Computed values

Within r2SCAN, NaRh2Zn3 [No. 191] is found to have a unit cell volume (6 atoms) of 98.70 Å³.
Within OFR2, Ti6PdPt [No. 200] is found to have a unit cell volume of 125.5 Å³ and a number of formula units Z of 1.
Within PET-OMAD-S (machine-learned potential), ordered InP0.2Sb0.8 [No. 160] is found to have a unit cell volume (hexagonal axes) of 979.3 Å³ and a number of atoms in the cell of 30.
Within LDA, Sc3LaB [No. 221] is found to have a unit cell volume (5 atoms) of 106.6 Å³.
Within PET-OMat-S (machine-learned potential), RuNi3GeSi3 [No. 6] is found to have a unit cell volume of 103.4 Å³ and a number of atoms in the cell of 8.
ScAg8Al4 [I4/mmm] was studied in r2SCAN, where its unit cell volume equals 447.2 Å³ and its number of formula units Z equals 2.
Within PET-OMat-S (machine-learned potential), Ti2Ru4RhAl3 [No. 99] is found to have a unit cell volume (Z = 1) of 140.2 Å³.
Ti4Nb3Sn [No. 123] was studied in r2SCAN, where its unit cell volume (Z = 1) equals 142.9 Å³.
Within r2SCAN, LuRu3B [No. 221] is found to have a unit cell volume (Z = 1) of 71.40 Å³.
Within HSE06+D3(BJ), NSe [No. 15] is found to have a unit cell volume (Z = 16) of 553.6 Å³ and a volume per atom of 17.30 Å³.
Mg2HgZnO4 [No. 38] was studied in r²SCAN+rVV10, where its unit cell volume equals 217.1 Å³ and its number of formula units Z equals 2.
MgNi6AsP3 [No. 38] was studied in PBEsol, where its unit cell volume (22 atoms) equals 264.3 Å³.
Within HSE06, Cs2Rb2Au2HCl [P2/m] is found to have a unit cell volume of 335.1 Å³, a number of formula units Z of 1 and a volume per atom of 41.89 Å³.
Within r2SCAN, Y2InAlS6 [R3] is found to have a unit cell volume (hexagonal axes) of 671.3 Å³ and a number of formula units Z of 3.
Within r²SCAN+SOC, ZnRu2B2 [No. 127] is found to have a unit cell volume of 102.2 Å³, a number of atoms in the cell of 10 and a volume per atom of 10.22 Å³.
In3AlP2Sb2 [No. 35] was studied in PBEsol, where its unit cell volume equals 453.1 Å³ and its number of atoms in the cell equals 16.